Computed values

Formula & Symmetry & Case & Theory & Remark & Result & lab value \\
\hline
NaAlTe$_{2}$ & I$\bar{4}$2d, no. 122 & in the AgAlTe$_{2}$ lattice & hybrid DFT (HSE06) & - & ⟨d$_{NN}$⟩ 2.647 Å; ⟨d$_{NN}$⟩ (Na site, 4-fold coordination) 2.884 Å & - \\
VInF$_{3}$ & Pm$\bar{3}$m, no. 221 & -3% isotropic strain within the (111) plane & PBE0 & - & highest zone-center phonon frequency of the computed cell 505.0 cm⁻¹; max. atomic spin moment m$_{s}$ 2.432 μ_B; energy relative to the unstrained structure 7.582 meV atom⁻¹; average in-plane stress (tensile positive) -2.766 GPa & - \\
MgCu$_{2}$SnSe$_{4}$ & I$\bar{4}$, no. 82 & - & hybrid DFT (HSE06) & - & calculated lowest direct bandgap 0.982 eV & - \\
Pd$_{2}$CuAg$_{6}$ & C2/m, no. 12 & - & DFT (r2SCAN) & - & real relative permittivity (n² − k²) at 633 nm -9.7; ε″(633 nm) 11 & - \\
Pd$_{3}$Pb$_{2}$Se$_{2}$ & R$\bar{3}$m, no. 166 & neutral Pb interstitial (Pb$_{\mathrm{i}}$), supercell of 28 atoms & hybrid DFT (HSE06) & - & near-Fermi-level density of states (DOS, window half-width ≈ 0.4 eV) 0.194 states/eV per atom & - \\
CaHfS3 & Pnma & S vacancy, site 4c at 0.47 0.25 0.62 & r2SCAN with HSE06 band edges & further charges may be stable & 0–0 transition energy for hole capture starting from charge state +1 2.12 eV; relaxation energy E$_{rel}$ (hole capture, initial charge +1) 0.59 eV; mean phonon energy ħω for hole capture at q = +1 26 meV; lower bound on the HR factor for hole capture at charge +1 22.5; classical barrier for nonradiative hole capture in charge state +1 1.00 eV; E$_{em}$ (radiative h⁺ capture, initial charge +1) 1.53 eV & - \\
Pt5TlSi & P4/mmm & - & DFT (r2SCAN) & - & stiffness matrix element C$_{11}$ 283 GPa; stiffness matrix element C$_{12}$ 212 GPa; stiffness matrix element C$_{13}$ 151 GPa; stiffness matrix element C$_{33}$ 280 GPa; stiffness matrix element C$_{44}$ 52.4 GPa; stiffness matrix element C$_{66}$ 109 GPa & - \\
hafnium disulphide (HfS$_{2}$) & P2$_{1}$/m, no. 11 & - & DFT (r2SCAN) & - & E$_{hull}$ 80 meV atom⁻¹; atomization energy per atom 5.81 eV/atom; density ρ 6.68 g cm⁻³; formation energy E$_{f}$ calculated with spin–orbit coupling (SOC) -1.720 eV/atom & HfS2 (P-3m1): density 6.03 g/cm³ \\
Al2O3 & Pbcn & - & derived from the RPA on the volume (on r2SCAN's orbitals) & - & density calculated in the random-phase approximation 4.023 g cm⁻³ & Al2O3 (phase not stated): density 3.95 g/cm³ (fibre) \\
Na2BaMgI6 & R3 & - & DFT (r2SCAN) & - & calculated energy band gap 4.11 eV & - \\
SrIn$_{2}$SnO$_{6}$ & R$\bar{3}$, no. 148 & - & DFT (r2SCAN) & - & non-SOC r2SCAN band gap 2.93 eV & - \\
Mo$_{2}$Pb$_{3}$Sb & Fmm2, no. 42 & - & rSCAN & doubtful: it includes the strain energy of another functional's geometry & formation energy 0.28 eV/atom & - \\
CaLaPt4In2 & P-6m2 & - & DFT (r2SCAN) & - & K$_{0}$ 102 GPa & - \\
YCo9Al2 & P4/mbm & - & DFT (r2SCAN) & - & ρλ along the worst axis 19.6 ×10⁻¹⁶ Ω m²; spin polarization P of the electric current 67 % & - \\
thallous oxide (Tl$_{2}$O) & R$\bar{3}$m, no. 166 & - & r2SCAN + spin-orbit coupling & The undoped crystal's own electrons and holes change the coefficient by 10 μV/K or more up to 10¹⁸ per cm³ at 600 K and up to 10¹⁹ at 900 K, and the second set's often at heavier doping and lower temperature too. Those values, of which some even have their sign reversed, hang on the gap, and on giving electrons and holes the same relaxation time. r2SCAN usually makes a gap too narrow. HSE06 gives these bands a gap of 0.89 eV & intrinsic carrier conc. (T = 600 K) 1.6e+17 cm⁻³; intrinsic carrier conc. (T = 900 K) 3.1e+18 cm⁻³ & - \\
Mn$_{2}$PdO$_{6}$ & P$\bar{3}$1m, no. 162 & 300 K & r2SCAN+U+rVV10 & - & median group velocity of heat-carrying phonons along the direction of lowest thermal conductivity 1.3 km s⁻¹; median heat-carrier lifetime in the least thermally conductive direction 31 ps & - \\